DFT-PBEsol gives GeTl2S4 (C2/m, monoclinic) a density of states within about 0.2 eV of the Fermi energy of 0.315 states/eV per atom.
r2SCAN+rVV10 predicts that C12H8N2O4Se (C2/c, monoclinic) has an energy separation ΔE to the next valence band of 0.14 eV.
DFT-r2SCAN predicts that Nb2GaB (P63/mmc) has an optical absorption per unit volume of a small spherical particle in water between 400 and 700 nm of 10 μm²/μm³ and an optical absorption per unit volume of a small spherical particle in water between 700 and 1350 nm of 5.1 μm²/μm³.
DFT-r2SCAN gives LaSi on top of ZnO (0001) an interfacial energy of -3.90 J m-2.
r2SCAN shifted to the HSE06 gap predicts that ordered Sr0.5Ca0.5TiN2 (P4mm, tetragonal) has a calculated offset of the absorption onset above the band gap of 0.00 eV, a direct optical absorption onset E_onset at 10 μm⁻¹ of 3.34 eV, a 589 nm absorption coefficient due to k-conserving transitions of 8.5 per μm and a limiting efficiency of a 0.5-micrometre-thick solar cell based on the direct absorption spectrum of 23.9 %.
DFT-r2SCAN predicts that Ti4GaAsN2 (P-6m2) has an EFG Vzz (Ga) of -15.5 ×10²¹ V/m², a Ga quadrupolar asymmetry parameter ηQ of 0.00, a magnitude of the Ga quadrupole coupling constant of 64.3 MHz, a highest-frequency Ga NQR line of 32.1 MHz, an EFG Vzz (As) of -8.23 ×10²¹ V/m² and an As quadrupolar asymmetry parameter ηQ of 0.00.
DFT-HSE06 gives the C(N)–Ga(Al) center in wurtzite AlN a metastable (+4/+3) defect level above the top of the valence band of 0.34 eV, a metastable (+4/+3) defect level below the bottom of the conduction band of 5.26 eV, a metastable (+3/+2) defect level above the top of the valence band of 0.86 eV and a metastable (+3/+2) defect level below the bottom of the conduction band of 4.74 eV.
DFT-r2SCAN predicts that CaAgTeF (P4/nmm) has an rms displacement of F along c at 298 K of 0.109 Å and an rms displacement of F perpendicular to c at 298 K of 0.109 Å.
PET-OMAD-S (machine-learned potential) predicts that BaMg4Ge3 (P4/mmm, tetragonal) (remark: without LO-TO splitting) has a top zone-centre optical mode of 278 cm-1.
DFT-r2SCAN gives CaIrO4 (P21, monoclinic) a bulk elastic modulus of 117 GPa.
r2SCAN+rVV10 predicts that K2Hg3Ge2S8 (C2) has a magnitude of the Ge quadrupole coupling constant of 17.2 MHz and a highest-frequency Ge NQR line of 2.68 MHz.
r2SCAN with HSE06 band edges gives La on Pd's site in La2ZnPdO6 (P21/c) a (0/-1) defect level above the top of the valence band of 0.63 eV and a (0/-1) defect level below the bottom of the conduction band of 2.31 eV.
AM05 predicts that Ba2SrCl6 (P-62m, hexagonal) (+1.5% shear deformation between [1-100] and [0001]) has a calculated bandgap of 4.4 eV.
r2SCAN + spin-orbit coupling gives As2Se2S (C2/m, monoclinic) (remark: The undoped crystal's own electrons and holes change the coefficient by 10 μV/K or more up to 10¹⁹ per cm³ at 900 K, and the second set's often at heavier doping and lower temperature too. Those values hang on the gap, and on giving electrons and holes the same relaxation time. r2SCAN usually makes a gap too narrow. HSE06 gives these bands a gap of 1.18 eV) an undoped thermopower S at 600 K with relaxation time inversely proportional to the DOS of -696 μV/K and an undoped thermopower S at 900 K with relaxation time inversely proportional to the DOS of -472 μV/K.
r2SCAN+rVV10 shifted to the HSE06 gap gives Mg2In2SeS4 (P-3m1, trigonal) a calculated offset of the absorption onset above the band gap of 0.81 eV, a direct optical absorption onset E_onset at 10 μm⁻¹ of 3.39 eV, a 589 nm absorption coefficient due to k-conserving transitions of 0.66 per μm and a limiting efficiency of a 0.5-micrometre-thick solar cell based on the direct absorption spectrum of 18.4 %.
DFT-r2SCAN gives Pt2Ag4Au3 (P-1, triclinic) a L* of 81, a color coordinate a* of 1, a b* coordinate in CIELAB colour space of 7 and a C* value in CIELAB color space of 7.
EAM (force field) predicts that CuCo2Ni (I-4m2, tetragonal) (remark: without LO-TO splitting) has a top zone-centre optical mode of 310 cm-1.
DFT-r2SCAN gives rutile RhO2 a vibrational free energy F_vib at T = 50 K of 81 meV atom⁻¹, a vibrational free energy F_vib at T = 100 K of 80 meV atom⁻¹, a vibrational free energy F_vib at T = 200 K of 74 meV atom⁻¹, a vibrational free energy F_vib at T = 298 K of 63 meV atom⁻¹, a vibrational free energy F_vib at T = 600 K of -7 meV atom⁻¹ and a vibrational free energy F_vib at T = 1000 K of -152 meV atom⁻¹.
DFT-r2SCAN gives Heusler TbPd2Sn a plasma energy ħω_p of 4.47 eV, an rms band velocity at the Fermi level of 5.53 ×10⁵ m/s and a ρ0 × λ of 14.4 ×10⁻¹⁶ Ω m².
r2SCAN with HSE06 band edges predicts that a Ni(Zr) center in BaZrO3 (I4/mcm, tetragonal) (remark: further charges may be stable) has an unpaired-spin count for q = +2 of 0.00, an unpaired-spin count for q = 0 of 0.00 and an unpaired-spin count for q = -2 of 2.
DFT-HSE06 gives MnTiO4 (I-4m2) a calculated bandgap of 1.6 eV.
DFT-r2SCAN gives ordered Hf0.5Zr0.5As (P63mc, hexagonal) an optical absorption per unit volume of a small spherical particle in water between 400 and 700 nm of 18 μm²/μm³ and an optical absorption per unit volume of a small spherical particle in water between 700 and 1350 nm of 5.5 μm²/μm³.
DFT-r2SCAN predicts that Ni5Zn2Sn (I4/mmm, tetragonal) has a shear modulus of 71.4 GPa, a Young's modulus of 189 GPa, a lateral contraction ratio ν of 0.32, a density ρ of 9.35 g/cm³, a bulk modulus of elasticity of 178 GPa and a universal anisotropic index of 1.3.
DFT-r2SCAN gives SrCuF4 (I41/a, tetragonal) a Pugh's ratio B/G of 2.65, a longitudinal speed of sound of 4.77 km/s, a vt of 2.39 km/s, a Debye sound velocity vD of 2.68 km/s, a θD of 328 K and a minimum lattice thermal conductivity κ_min of 0.90 W/m-K.
DFT-r2SCAN gives the (110) surface of alpha-BeH2 (Ibam) a surface ionisation energy of 7.7 eV.
mBEEF predicts that ordered MgS0.2Te0.8(100) (I-4m2, tetragonal) (6.7 Å thick film) (remark: doubtful: the cells may differ in a second way, such as a distortion that only some of them made, so their differences needn't come from the stated change) has a surface ionisation energy of 6.0 eV.
r2SCAN+U gives CoAs2O6 (P-31m, trigonal) a mean atomic spin moment of cobalt including its induced spin density of 3 Bohr magnetons.
SOGGA gives Ag5Si (Amm2, orthorhombic) (uniaxial strain ε = +2% along [100]) a density of states within about 0.2 eV of the Fermi energy of 0.313 states/eV per atom.
DFT-r2SCAN predicts that a N(i) center in hexagonal SrAl2O4 (P63, hexagonal) has a ΔM_tot of the cell on adding one N atom of 1 Bohr magnetons.
DFT-r2SCAN gives LaCo3P2 (C2/m, monoclinic) an average volume per atom of 14 Å³/atom.
DFT-r2SCAN predicts that Y2RhAu3Al4 (P-4m2, tetragonal) has a (ρλ)_max (worst transport axis) of 28.4 ×10⁻¹⁶ Ω m².
DFT-r2SCAN predicts that Al8SiO14 (Pmc21, orthorhombic) has a hull distance of 104 meV atom⁻¹, a cohesion energy of 6.35 eV atom⁻¹ and a density ρ of 2.99 g/cm³.